Simulation summary

crystal, space group, case, theory, remark, result
Ti5Se4 (310) surface, No. 87, "outermost layer Se, subsurface Ti, Se and Ti", r2SCAN, -, specific surface energy 0.66 J m⁻²
HfNbSiN, R3m, -, PBEsol, -, density of states within about 0.2 eV of the Fermi energy 0.428 states/eV per atom; avg. Fermi velocity v_F 4.367 10⁵ m/s; G_Hill 60.44 GPa; Young's modulus E in the Hill approximation 164.1 GPa; elastic constant C11 260.4 GPa; elastic constant C12 140.2 GPa
MgFe3(PO4)3, No. 1, -, r2SCAN+U, -, m_e* (DOS) 11 m0; electron effective density of states (Nc) at room temperature 8.7e+20 cm⁻³; ΔE to next CB (same spin) 0.07 eV; hole effective mass 36 m0; density of states effective mass of holes 14 m0; N_V (300 K) 1.4e+21 cm⁻³
Ga2AlB2N5, No. 44, -, rVV10, without LO-TO splitting, top zone-centre optical mode 966 cm⁻¹
MgGeS2, No. 186, -, rVV10, without LO-TO splitting, top zone-centre optical mode 375 cm⁻¹
Pd3Ag5, No. 65, -, r2SCAN, -, product of resistivity and electron mean free path along the least favourable axis 11.8 ×10⁻¹⁶ Ω m²
Cd2SbAs3, No. 5, -, "Meep, on r2SCAN+rVV10 with the gap of HSE06", -, polarization extinction ratio (PER) of the wire grid at 365 nm 44.5 dB; WGP transmittance at 365 nm 62 %
Fe5Co6Al, No. 164, -, r2SCAN, -, mean atomic volume 11.4 A^3/atom
Tl3BiS3, No. 11, -, r2SCAN+rVV10, -, conduction-band effective mass 0.38 m0
Cs3KAu4, Pmmm, -, r2SCAN, -, distance between the nearest potassium and gold atoms 3.46 Å; distance between the nearest cesium and gold atoms 3.60 Å
SrPdP2O7, No. 74, -, r2SCAN, -, distance between the nearest phosphorus and oxygen atoms 1.48 Å; distance between the nearest palladium and oxygen atoms 2.03 Å; distance between the nearest strontium and oxygen atoms 2.47 Å
V3GaC2, No. 194, -, r2SCAN, -, bulk modulus 215 GPa
Zn3GaRhO6, No. 160, -, HSE06, -, computed band gap 2.31 eV
ZnNi3B4O10, No. 1, -, HSE06, -, computed band gap 5.31 eV
Cs2PbCd2S4, No. 12, -, r2SCAN+rVV10, -, occupied Cd 4d band center relative to the valence band maximum -8.25 eV; number of electrons in occupied 3p states per S atom 5.1; occupied S 3p band center relative to the valence band maximum -1.98 eV
Rb2FeIF6, No. 139, -, r2SCAN+U, -, hull distance 173 meV per atom; volumetric mass density 3.73 g cm⁻³; heat of formation with spin-orbit effects included -2.369 eV atom⁻¹
MgHf2Zr3, P4/mmm, -, r2SCAN, -, Hf 5d partial density of states at the Fermi level per eV per Hf atom 0.69; Zr 4d partial density of states at the Fermi level per eV per Zr atom 1.13
RbTlPbO3, No. 11, -, r2SCAN, -, computed band gap 1.50 eV
Sc4Ti2Si3C3, No. 15, -, r2SCAN, -, number of electrons in occupied 3d states per Sc atom 1.8; number of electrons in occupied 3d states per Ti atom 2.8; occupied Ti 3d band center relative to the Fermi level -2.54 eV; number of electrons in occupied 3p states per Si atom 3.1; number of electrons in occupied 2p states per C atom 3.4; occupied C 2p band center relative to the Fermi level -2.62 eV
LaSiP3, No. 14, "interstitial hydrogen atom, in the growth limit that most favours this defect", r2SCAN with HSE06 band edges, -, defect formation energy at the valence band maximum (q = +1) 0.48 eV; defect formation energy at the valence band maximum (q = -1) 2.44 eV
Fe3InSn2, P6/mmm, -, r2SCAN+rVV10, -, volumetric mass density 8.03 g cm⁻³; energy above the convex hull of competing phases 32 meV per atom; E_coh per atom 4.03 eV atom⁻¹; density of states at the Fermi energy 0.39 per eV per atom
LaSn2Ge2, No. 164, same cell size and shape as LaGa2Ge2, BEEF-vdW, -, density of states within about 0.2 eV of the Fermi energy 0.618 states/eV per atom
Ti2Ge3Si, Pmma, at 300 K, r2SCAN, -, median group velocity of heat-carrying phonons along the direction of lowest thermal conductivity 2.7 km s⁻¹; median heat-carrier lifetime in the least thermally conductive direction 24 ps
a-Ta0.9Pr0.1O2.4 on top of GaN, -, -, r2SCAN with hybrid band edges, a learned potential made the glass; this method failed a lab check: barrier for electrons; 4f levels left out, CBM of the insulator relative to the semiconductor 1.342 eV